CoRh<sub>3</sub> (space group #65) | SevenNet-0 (machine-learned potential) (remark: doubtful: it relaxed to a cell whose proportions differ from the given one's by over 8%) | conventional cell volume 107.3 Å³ | number of atoms in the cell 8
TaSbO<sub>5</sub> (space group #2) | DFT (r2SCAN) | conventional cell volume (14 atoms) 165.2 Å³ | volume per atom 11.80 Å³
TiRh<sub>2</sub>NiB (space group #123) | hybrid DFT (HSE06) | conventional cell volume (5 atoms) 62.61 Å³
AcLaTl<sub>2</sub>Te<sub>3</sub>Se (space group #12) | DFT (r2SCAN) | conventional cell volume 1223 Å³ | number of formula units Z 4 | volume per atom 38.23 Å³